First-principles data

cubic sodium [Im3̄m, #229] by r2SCAN → unscreened free-carrier plasma energy ħω_p 6.12 eV, lowest plasmon frequency 5.98 eV, −ε1/ε2 at 633 nm 17, solar absorptance αs (opaque) 4 %, light transmittance τv of a 10 nm layer 82 %, ⟨ε2^inter⟩ (800–2500 nm) 0.00; vs measured: plasma energy 5.91 eV (from optical plasma edge, core polarisation neglected)
monoclinic GaAuY₂ [P2₁/m, #11] by r2SCAN → unscreened free-carrier plasma energy ħω_p 2.48 eV, minimum unscreened ħω_p over polarizations 1.34 eV, lowest plasmon frequency 13.12 eV, −ε1/ε2 at 633 nm 0.28, solar absorptance αs (opaque) 43 %, light transmittance τv of a 10 nm layer 34 %
orthorhombic AlInBa₃Si₂ [Imm2, #44] by r2SCAN → unscreened free-carrier plasma energy ħω_p 2.09 eV, minimum unscreened ħω_p over polarizations 0.63 eV, lowest plasmon frequency 10.48 eV, solar absorptance αs (opaque) 60 %, light transmittance τv of a 10 nm layer 32 %, width of the photon-energy range with hyperbolic dispersion 0.27 eV
orthorhombic Ni₂Sr₃Ge₃ [Cmcm, #63] by r2SCAN → unscreened free-carrier plasma energy ħω_p 3.23 eV, minimum unscreened ħω_p over polarizations 1.73 eV, lowest plasmon frequency 12.68 eV, −ε1/ε2 at 633 nm 0.15, solar absorptance αs (opaque) 50 %, light transmittance τv of a 10 nm layer 45 %
CaHfNi2 [P4/mmm] by r2SCAN → unscreened free-carrier plasma energy ħω_p 4.61 eV, minimum unscreened ħω_p over polarizations 3.92 eV, lowest plasmon frequency 12.66 eV, −ε1/ε2 at 633 nm 0.15, solar absorptance αs (opaque) 41 %, light transmittance τv of a 10 nm layer 37 %
rhombohedral Rh₇Ni₂La₃ [R3̄m, #166] by r2SCAN → unscreened free-carrier plasma energy ħω_p 3.11 eV, minimum unscreened ħω_p over polarizations 2.64 eV, lowest plasmon frequency 10.32 eV, −ε1/ε2 at 633 nm 0.33, solar absorptance αs (opaque) 35 %, light transmittance τv of a 10 nm layer 19 %
tetragonal RuMg₂LaBa [P4/mmm, #123] by r2SCAN → unscreened free-carrier plasma energy ħω_p 4.30 eV, minimum unscreened ħω_p over polarizations 3.73 eV, lowest plasmon frequency 11.55 eV, solar absorptance αs (opaque) 46 %, light transmittance τv of a 10 nm layer 35 %, width of the photon-energy range with hyperbolic dispersion 0.00 eV
cubic Sn₄V [Im3̄m, #229] by r2SCAN → unscreened free-carrier plasma energy ħω_p 3.76 eV, lowest plasmon frequency 14.32 eV, −ε1/ε2 at 633 nm 0.36, solar absorptance αs (opaque) 37 %, light transmittance τv of a 10 nm layer 22 %, ⟨ε2^inter⟩ (800–2500 nm) 45
tetragonal Pt₄Sr₂As₂P [I4̄m2, #119] by r2SCAN → unscreened free-carrier plasma energy ħω_p 2.80 eV, minimum unscreened ħω_p over polarizations 1.57 eV, lowest plasmon frequency 14.12 eV, solar absorptance αs (opaque) 50 %, light transmittance τv of a 10 nm layer 36 %, width of the photon-energy range with hyperbolic dispersion 0.03 eV
tetragonal NbTiZr₂O [P4/mmm, #123] by r2SCAN → unscreened free-carrier plasma energy ħω_p 4.64 eV, minimum unscreened ħω_p over polarizations 4.48 eV, lowest plasmon frequency 8.82 eV, −ε1/ε2 at 633 nm 0.11, solar absorptance αs (opaque) 38 %, light transmittance τv of a 10 nm layer 21 %
tetragonal Sn₂Ni₄La [I4/mcm, #140] by r2SCAN → unscreened free-carrier plasma energy ħω_p 3.14 eV, minimum unscreened ħω_p over polarizations 2.82 eV, lowest plasmon frequency 13.49 eV, solar absorptance αs (opaque) 46 %, light transmittance τv of a 10 nm layer 31 %, width of the photon-energy range with hyperbolic dispersion 0.00 eV
orthorhombic Zn₁₀AgCa [Pmmm, #47] by r2SCAN → unscreened free-carrier plasma energy ħω_p 5.74 eV, minimum unscreened ħω_p over polarizations 5.09 eV, lowest plasmon frequency 11.21 eV, −ε1/ε2 at 633 nm 0.46, solar absorptance αs (opaque) 27 %, light transmittance τv of a 10 nm layer 17 %
orthorhombic Au₂PtMg₅ [Pbam, #55] by r2SCAN → unscreened free-carrier plasma energy ħω_p 6.25 eV, minimum unscreened ħω_p over polarizations 5.98 eV, lowest plasmon frequency 9.23 eV, −ε1/ε2 at 633 nm 1.7, solar absorptance αs (opaque) 19 %, light transmittance τv of a 10 nm layer 30 %
tetragonal RuMnV₄ [P4/mmm, #123] by r2SCAN → unscreened free-carrier plasma energy ħω_p 3.69 eV, minimum unscreened ħω_p over polarizations 2.39 eV, lowest plasmon frequency 10.52 eV, solar absorptance αs (opaque) 38 %, light transmittance τv of a 10 nm layer 13 %, width of the photon-energy range with hyperbolic dispersion 0.00 eV
Sc6MgNi5 [Cmmm] by r2SCAN → unscreened free-carrier plasma energy ħω_p 4.54 eV, minimum unscreened ħω_p over polarizations 4.37 eV, lowest plasmon frequency 13.39 eV, solar absorptance αs (opaque) 43 %, light transmittance τv of a 10 nm layer 43 %, width of the photon-energy range with hyperbolic dispersion 0.00 eV
Ca3Ni7Zn2 [R-3m] by r2SCAN → unscreened free-carrier plasma energy ħω_p 2.61 eV, minimum unscreened ħω_p over polarizations 2.40 eV, lowest plasmon frequency 11.56 eV, −ε1/ε2 at 633 nm 0.42, solar absorptance αs (opaque) 38 %, light transmittance τv of a 10 nm layer 30 %
Sc4Pd2CuAg [R-3m] by r2SCAN → unscreened free-carrier plasma energy ħω_p 5.38 eV, lowest plasmon frequency 11.99 eV, −ε1/ε2 at 633 nm 0.69, solar absorptance αs (opaque) 39 %, light transmittance τv of a 10 nm layer 60 %, width of the photon-energy range with hyperbolic dispersion 0.00 eV
tetragonal CuCo₂FeN [P4/mmm, #123] by r2SCAN → unscreened free-carrier plasma energy ħω_p 3.73 eV, minimum unscreened ħω_p over polarizations 3.34 eV, lowest plasmon frequency 12.66 eV, solar absorptance αs (opaque) 48 %, light transmittance τv of a 10 nm layer 24 %, width of the photon-energy range with hyperbolic dispersion 0.00 eV
tetragonal AlTi₂Si₂ [P4/mbm, #127] by r2SCAN → unscreened free-carrier plasma energy ħω_p 3.06 eV, minimum unscreened ħω_p over polarizations 3.01 eV, lowest plasmon frequency 18.31 eV, solar absorptance αs (opaque) 48 %, light transmittance τv of a 10 nm layer 18 %, width of the photon-energy range with hyperbolic dispersion 0.00 eV
cubic PuURb₂Se₆ [Fm3̄m, #225] by r²SCAN+rVV10 → unscreened free-carrier plasma energy ħω_p 0.59 eV, lowest plasmon frequency 11.59 eV, solar absorptance αs (opaque) 73 %, light transmittance τv of a 10 nm layer 64 %, ⟨ε2^inter⟩ (800–2500 nm) 7.0
tetragonal AuFeCa₂N [P4/mmm, #123] by r2SCAN → unscreened free-carrier plasma energy ħω_p 3.30 eV, minimum unscreened ħω_p over polarizations 2.82 eV, lowest plasmon frequency 1.28 eV, energy width of the transparent range above the plasmon 0.00 eV, solar absorptance αs (opaque) 52 %, light transmittance τv of a 10 nm layer 29 %
Ca7Pd2Ag2 [Imm2] by r2SCAN → unscreened free-carrier plasma energy ħω_p 3.23 eV, minimum unscreened ħω_p over polarizations 3.10 eV, lowest plasmon frequency 9.06 eV, −ε1/ε2 at 633 nm 1.4, solar absorptance αs (opaque) 32 %, light transmittance τv of a 10 nm layer 51 %
Heusler YPd2Pb [Fm-3m] by r2SCAN → unscreened free-carrier plasma energy ħω_p 5.07 eV, −ε1/ε2 at 633 nm 0.86, solar absorptance αs (opaque) 41 %, light transmittance τv of a 10 nm layer 48 %, ⟨ε2^inter⟩ (800–2500 nm) 26
Ca2CuAl2 [Immm] by r2SCAN → unscreened free-carrier plasma energy ħω_p 4.03 eV, minimum unscreened ħω_p over polarizations 2.79 eV, lowest plasmon frequency 11.97 eV, −ε1/ε2 at 633 nm 0.65, solar absorptance αs (opaque) 39 %, light transmittance τv of a 10 nm layer 37 %